{"formula": "PrFe2Si2", "sg": "I4/mmm", "case": "(101) surface, 3.6 Å film", "xc": "PBEsol+DMFT", "largest lasting moment of a d shell in the paramagnet [μB]": 0.159, "largest instantaneous moment of a d shell [μB]": 1.631, "mass enhancement of the quasiparticles": 1.226}
{"formula": "BaAg2Au9", "sg": "R-3m", "xc": "r²SCAN", "mean Bader basin volume (Ba) [Å³]": 23.7, "mean Bader basin volume (Ag) [Å³]": 20.0, "mean Bader basin volume (Au) [Å³]": 20.3}
{"formula": "CdSiAsP", "sg": "I212121", "case": "self-trapped hole", "xc": "r²SCAN", "remark": "no self-trapped carrier was found", "trapping energy [eV]": 0.00}
{"formula": "ZrAgAu6", "sg": "C2/m, no. 12", "xc": "r²SCAN", "plasma frequency [eV]": 4.48, "rms Fermi velocity [×10⁵ m/s]": 5.94, "resistivity times mean free path [×10⁻¹⁶ Ω m²]": 15.8, "lowest plasma frequency [eV]": 4.14, "highest plasma frequency [eV]": 4.77, "resistivity times mean free path along best axis [×10⁻¹⁶ Ω m²]": 14.5}
{"formula": "cubic yttria", "sg": "Ia-3, no. 206", "case": "Pd interstitial (Pd_i)", "xc": "HSE06", "remark": "further charges may be stable", "transition level above valence band (+4/+3) [eV]": 0.72, "transition level below conduction band (+4/+3) [eV]": 4.93, "transition level above valence band (+3/+2) [eV]": 1.07, "transition level below conduction band (+3/+2) [eV]": 4.58, "transition level above valence band (+2/+1) [eV]": 1.99, "transition level below conduction band (+2/+1) [eV]": 3.66}
{"formula": "lithium metagermanate", "sg": "Cmc21, no. 36", "xc": "SCAN", "isotropic shear modulus [GPa]": 44.9, "isotropic Young's modulus [GPa]": 113, "isotropic Poisson's ratio": 0.259, "elastic constant C11 [GPa]": 137, "elastic constant C12 [GPa]": 48.5, "elastic constant C13 [GPa]": 51.8}
{"formula": "Mg2CoRuP2", "sg": "Ibam, no. 72", "xc": "r²SCAN", "volume [Å³ per atom]": 14.7}
{"formula": "Cd5S3Te2", "sg": "R3m, no. 160", "xc": "r²SCAN", "lowest optical phonon at the zone centre (negative if imaginary) [cm⁻¹]": 21.61, "mean lattice thermal conductivity at 300 K [W/(m K)]": 3.454, "lattice thermal conductivity across the c axis at 300 K [W/(m K)]": 3.892, "mean lattice thermal conductivity at 300 K with a single isotope of each element [W/(m K)]": 3.509}